Calculated properties

At the r²SCAN level, CuAlW2O8 in P2/c shows an elastic constant (C46) of -3.3 GPa.